Computed values

1. TiP-type HfP: r2SCAN + spin-orbit coupling (remark: The undoped crystal's own electrons and holes change the coefficient by 10 μV/K or more up to 10²¹ per cm³ at 300 K, up to 10²¹ at 600 K and up to 10²¹ at 900 K, and the second set's often at heavier doping and lower temperature too. Those values, of which some even have their sign reversed, hang on the overlap, and on giving electrons and holes the same relaxation time. r2SCAN can close a real gap) intrinsic Seebeck coefficient at 600 K -25 μV K⁻¹, intrinsic Seebeck coefficient at 900 K -27 μV K⁻¹
2. I4/mmm TiAl3(112) on Fd-3m La2Hf2O7(110): r2SCAN+rVV10 (remark: this method failed a lab check: work of separation) work of separation per unit area 0.84 J m⁻²
3. Al2CuMn in P4/mmm: r²SCAN formation enthalpy -0.3 eV/atom
4. wurtzite-derived ZnSiN2(210): r²SCAN (remark: may be polar) surface energy σ 2.3 J m⁻²
5. In2SiF6 in P-3m1: r²SCAN electric field gradient Vzz at In 1.85 ×10²¹ V/m², η of the EFG at In 0.00, magnitude of CQ(In) 34.5 MHz, highest In NQR frequency 5.75 MHz, electric field gradient Vzz at Si 0.196 ×10²¹ V/m², η of the EFG at Si 0.00
6. ZrSi2(021) grown on SrGa4(101): r2SCAN+rVV10 work of separation per unit area 1.83 J m⁻², shortest interatomic distance across the interface 2.35 Å, contact potential difference (CPD) 0.65 eV
7. BaMg2RhIn in P4/mmm: r²SCAN spontaneous magnetization 0.039 T, spin polarization at EF 34 %
8. MoNa2O4 in Fd-3m: HSE theoretical energy gap 6.1 eV; vs measured: optical gap 4.57 eV (absorption edge from [F(R)hv]^2 plot, UV-Vis diffuse reflectance)
9. IrBa2 in C2/m: r2SCAN+rVV10 formation enthalpy -0.1 eV/atom
10. BeZn3S4 in R3m: r²SCAN wavenumber of the most intense Raman band 357 cm^-1, percent area of the most intense Raman band 35, Raman efficiency dS/dΩ of the most intense line 58 ×10⁻⁹ per cm per sr, total Raman scattering efficiency 170 ×10⁻⁹ per cm per sr, average electronic dielectric constant 5.30
11. ordered ScAs0.5Sb0.5 in R-3m: GAM volume per atom 23 Å³/atom
12. CaLaRh in R-3m: r2SCAN+rVV10 dip position in the reflection spectrum 580 nm, reflectance R(λ_dip) 46 %
13. AuAg3Ba4 in Pmm2: r²SCAN average partial charge on barium by Bader partitioning 1.13 e, average partial charge on silver by Bader partitioning -1.06 e, average partial charge on gold by Bader partitioning -1.34 e
14. PtSnVSe6 in Cm, no spin: rVV10 volume per atom 24 Å³/atom
15. Ga5Ni2Sr in Immm: r²SCAN ρλ figure of merit along the worst transport axis 23.1 ×10⁻¹⁶ Ω m²
16. TiFePtAl in F-43m: r²SCAN density of states at the Fermi energy including spin-orbit interaction 0.31 per eV per atom, SOC-corrected cohesive energy 5.26 eV/atom